Simulation summary

Pb7Bi4Te11Se2 [P-1] (temperature: 600, bands: hse06, carriers: electrons, doping: 19) was studied in strained cells' levels (r2SCAN, without spin-orbit coupling), where its CBM deformation potential E_def equals 2.0 eV.
MgPd₃Ag₂ [P3̄m1, no. 164] was studied in PET-OMat-S (machine-learned potential), where its second-order elastic constant C44 equals 29.03 GPa, its Voigt-Reuss-Hill Poisson ratio ν_VRH equals 0.379, its v_L (polycrystal) equals 4.063 km/s, its transverse sound velocity v_t of the polycrystalline aggregate equals 1.794 km/s and its Θ_D (elastic) equals 237.5 K.
C₆H₁₁N₁₅O₆ [P1̄, no. 2] was studied in r2SCAN+rVV10, where its ΔE_f equals 0.0 eV atom⁻¹.
AgTaCl₆ [R3̄, no. 148] (at 1.5 GPa) was studied in rev-vdW-DF2, where its calculated band-gap energy equals 1.8 eV.